Calculated properties

r²SCAN+rVV10 run on cubic rubidium bromide (100) deposited on cubic rubidium hexachloroplatinate (100) finished: work of separation = 0.173 J m-2, minimum atom–atom distance between film and substrate = 3.49 Å, interface dipole potential = 0.0620 eV
r²SCAN+rVV10 run on cubic TiIr₃(100) deposited on tetragonal InGaAs₂(001) [zincblende (100)] (remark: this method failed a lab check: work of separation) finished: work of separation = 3.00 J m-2
r²SCAN+rVV10 run on C2/m Ta2Te3(20-1) on I41/amd TiO2(112) (remark: this method failed a lab check: work of separation) finished: work of separation = 0.26 J m-2
r²SCAN+rVV10 run on copper(001) deposited on ruthenium diboride-type ruthenium diboride (110) finished: work of separation = 3.48 J m-2, work of adhesion (capped at twice the metal surface energy) = 3.48 J m-2, Young–Dupré contact angle = 44 °, interfacial spacing d = 1.65 Å
r²SCAN+rVV10 run on cubic potassium(110) deposited on monoclinic yttrium orthosilicate (201̄) (remark: this method failed a lab check: work of separation) finished: work of separation = 0.653 J m-2
r²SCAN+rVV10 run on trigonal magnesium bromide (0001) deposited on orthorhombic Cu₂MgSiSe₄(010) finished: work of separation = 0.200 J m-2, minimum atom–atom distance between film and substrate = 3.65 Å, interface dipole potential = -0.135 eV
r²SCAN+rVV10 run on silver(111) deposited on scheelite-type strontium molybdate (112) (remark: this method failed a lab check: a work of adhesion's change between two substrates) finished: work of separation = 0.58 J m-2, work of adhesion (capped at twice the metal surface energy) = 0.58 J m-2, Young–Dupré contact angle = 122 °
r²SCAN+rVV10 run on cubic YIr₂(100) deposited on orthorhombic BiGaO₃(001) (remark: this method failed a lab check: work of separation) finished: work of separation = 2.51 J m-2
r²SCAN+rVV10 run on cubic rubidium selenide (110) deposited on orthorhombic bismuth sulfide (100) finished: work of separation = 0.45 J m-2, minimum atom–atom distance between film and substrate = 2.76 Å, interface dipole potential = -1.32 eV
r²SCAN+rVV10 run on tetragonal Ga₂AsP(100) [zincblende (110)] deposited on hexagonal aluminum nitride (112̄0) finished: work of separation = 1.25 J m-2, minimum atom–atom distance between film and substrate = 1.82 Å, interface dipole potential = 0.969 eV
r²SCAN+rVV10 run on orthorhombic Cu₂SnTe₃(010) deposited on tetragonal praseodymium oxytelluride (103) (remark: this method failed a lab check: work of separation) finished: work of separation = 0.584 J m-2
r²SCAN+rVV10 run on P63/mmc Re(0001) on P42/mnm TaO2(101), fit 2 finished: work of separation = 3.75 J m-2, minimum atom–atom distance between film and substrate = 2.13 Å, contact potential difference = 1.46 eV
r²SCAN+rVV10 run on tetragonal Pd₄Se(001) deposited on tungsten(100) (Pm3̄n) finished: work of separation = 5.34 J m-2, minimum atom–atom distance between film and substrate = 2.54 Å, contact potential difference = -0.376 eV
r²SCAN+rVV10 run on hexagonal lutetium(0001) deposited on cubic calcium fluoride (111) (remark: this method failed a lab check: work of separation) finished: work of separation = 0.844 J m-2
r²SCAN+rVV10 run on cubic gallium arsenide (110) deposited on tetragonal BST50(100) [perovskite (110)] finished: work of separation = 0.602 J m-2, minimum atom–atom distance between film and substrate = 1.96 Å, interface dipole potential = 1.15 eV
r²SCAN+rVV10 run on iridium(111) deposited on β-YF3-type yttrium fluoride (001) (remark: this method failed a lab check: a work of adhesion's change between two substrates) finished: work of separation = 0.69 J m-2, work of adhesion (capped at twice the metal surface energy) = 0.69 J m-2, Young–Dupré contact angle = 140 °
r²SCAN+rVV10 run on cubic Co₂FeSi(110) deposited on tetragonal HgCdTe₂(100) [zincblende (110)] (remark: this method failed a lab check: work of separation) finished: work of separation = 1.48 J m-2
r²SCAN+rVV10 run on tetragonal magnesium fluoride (110) deposited on cubic beryllium selenide (110) finished: work of separation = 0.89 J m-2, minimum atom–atom distance between film and substrate = 1.50 Å, interface dipole potential = -0.41 eV
r²SCAN+rVV10 run on Pnma Ni2Ge(001) on F-43m InAs(110) (remark: this method failed a lab check: work of separation) finished: work of separation = 2.15 J m-2
r²SCAN+rVV10 run on tetragonal copper aluminum disulfide (110) deposited on cubic copper tantalum sulfide (110) finished: work of separation = 0.810 J m-2, minimum atom–atom distance between film and substrate = 2.18 Å, interface dipole potential = 0.540 eV
r²SCAN+rVV10 run on copper(001) deposited on Ti-ended 312 MAX-type titanium aluminum carbide 312 (0001) finished: work of separation = 4.21 J m-2, work of adhesion (capped at twice the metal surface energy) = 4.04 J m-2, Young–Dupré contact angle = 0 °, interfacial spacing d = 2.14 Å
r²SCAN+rVV10 run on Pnma MgB4(001) on I4/mmm Sr2ZnN2(110) finished: work of separation = 1.95 J m-2, minimum atom–atom distance between film and substrate = 1.54 Å, interface dipole potential = 1.67 eV
r²SCAN+rVV10 run on Fd-3m YIr2(111) on C2/m Pt3Si(110) finished: work of separation = 4.42 J m-2, minimum atom–atom distance between film and substrate = 2.36 Å, contact potential difference = -1.68 eV
r²SCAN+rVV10 run on rhombohedral IGZO(112̄0) deposited on hexagonal lithium arsenide (0001) finished: work of separation = 1.57 J m-2, minimum atom–atom distance between film and substrate = 1.76 Å, interface dipole potential = 1.45 eV
r²SCAN+rVV10 run on hexagonal strontium(0001) deposited on cubic potassium chloride (100) (remark: this method failed a lab check: work of separation) finished: work of separation = 0.179 J m-2
r²SCAN+rVV10 run on hexagonal molybdenum phosphide (101̄0) deposited on cubic indium oxide (100) (remark: this method failed a lab check: work of separation) finished: work of separation = 1.35 J m-2
r²SCAN+rVV10 run on P21 Te2O5(001) on P-6m2 InSe(0001) finished: work of separation = 0.21 J m-2, minimum atom–atom distance between film and substrate = 3.05 Å
r²SCAN+rVV10 run on tetragonal Nb₅Se₄(100) deposited on cubic beryllium telluride (110) (remark: this method failed a lab check: work of separation) finished: work of separation = 0.191 J m-2
r²SCAN+rVV10 run on Pd(111) on CaF2(111) (fluorite structure) (remark: this method failed a lab check: a work of adhesion's change between two substrates) finished: work of separation = 0.560 J m-2, work of adhesion (capped at twice the metal surface energy) = 0.560 J m-2, Young–Dupré contact angle = 135 °
r²SCAN+rVV10 run on tetragonal Y₂BiO₂(103) deposited on cubic copper(111), coincidence cell 3 finished: work of separation = 1.51 J m-2, minimum atom–atom distance between film and substrate = 2.06 Å, contact potential difference = -1.45 eV
r²SCAN+rVV10 run on silver(001) deposited on MoSi-ended A15-type trimolybdenum silicide (001) finished: work of separation = 2.40 J m-2, work of adhesion (capped at twice the metal surface energy) = 2.40 J m-2, Young–Dupré contact angle = 31 °, interfacial spacing d = 2.25 Å
r²SCAN+rVV10 run on P-3m1 MgBe2N2(0001) on I-42d CuGaS2(101) finished: work of separation = 0.617 J m-2, minimum atom–atom distance between film and substrate = 2.00 Å, interface dipole potential = -0.790 eV